Calculated properties

At the BEEF-vdW level, Ni2AuAgSn4 (space group No. 10) shows a theoretical electronic band gap of 0.00 eV.
At the HSE level, a (100)-oriented FePtCu2 surface (space group No. 119) (film 7.4 angstroms in thickness) (remark: doubtful: it includes the strain energy of another functional's geometry) shows a surface energy of 1.66 J/m2.
According to PBE0, the S_N–Ti_Al complex in wurtzite AlN (space group No. 186) has an ε(2+/+) − Ev of 2.94 eV and an ε(+/0) − Ev of 4.39 eV.
According to r²SCAN with HSE06 band edges, interstitial O in LiTaO3 (space group Pnma) (remark: further charges may be stable) has an ε(0/2-) − Ev of 2.25 eV and an Ec − ε(0/2-) of 2.00 eV.
At the PET-OMat-S (machine-learned potential) level, Ni4AuAgIn6 (space group No. 10) shows a frequency of the lowest Γ-point optical mode (negative values denote imaginary frequencies) of 35.71 cm-1.
At the r²SCAN+rVV10 level, Ag4HgCl7 (space group P-1) shows an electron occupation of the 4d subshell per silver atom of 9.8, an occupied Ag 4d band centre relative to EF of -2.42 eV, an electron occupation of the 5d subshell per mercury atom of 9.9, an occupied Hg 5d band centre relative to EF of -6.16 eV, an electron occupation of the 3p subshell per chlorine atom of 5.5 and an occupied Cl 3p band centre relative to EF of -2.95 eV.
According to r²SCAN and r²SCAN+rVV10, hexagonal BaBr2 (space group P-62m) (remark: signs depend on the cell's orientation) has an ionic contribution to the Pockels coefficient r11 of 0.16 pm/V.
At the HSE06@PBE level, CsPbCl3 (space group No. 221) (lattice parameters set to CsPbBr3 values) shows a theoretical electronic band gap of 3.22 eV.